First-principles data

anti-CdI2-type Ta2C by r²SCAN+SOC -> DOS within ~0.4 eV of EF 0.220 states/eV per atom